Calculated properties

ZrNiBi (F-43m, #216) / RPA on RPBE's orbitals, for r2SCAN+rVV10's lowest face / surface energy γ (RPA) 1.03 J/m²
U2Ti (P6/mmm, #191) / RPA on RPBE's orbitals, for r2SCAN's lowest face / surface energy γ (RPA) 2.19 J/m²